DFT results

[r2SCAN+U+rVV10] MnGaCl5 [C2/c]: electron effective mass = 0.62 m_e
[r2SCAN+rVV10] tetragonal KNaIn2Cl8 [I-4]: electron effective mass = 0.55 m_e